Computed values

According to r²SCAN, Co1 Ni2 Zn1(11-20) surface (space group R-3m) (3.8 Å thick film) has an electron work function of 4.0 eV.

According to r²SCAN, Zr7In (space group Fm-3m) has a shortest Zr–In bond length of 3.19 angstrom and a closest Zr–Zr contact distance of 3.19 angstrom.

At the r²SCAN with HSE06 band edges level, an Al atom occupying a Ge lattice site in ordered Ge0.5Si0.5S2 (space group I-4) (remark: further charges may be stable) shows a ZPL of the conduction-band-to-defect transition (initial charge state 0) of 2.74 eV, a structural relaxation energy after a defect of charge 0 captures an electron of 0.56 eV, an average vibrational quantum for electron capture by a centre of charge 0 of 40 meV, a lower bound to the Huang-Rhys S factor for electron capture at a centre in charge state 0 of 14.0, a classical electron capture barrier for charge state 0 of 2.12 eV and a luminescence peak if a centre of charge 0 captures an electron radiatively of 2.18 eV.

According to r²SCAN, Ba2 Li3 N4 Ta1 (space group C2/c) has an E_f of -1.0 eV per atom.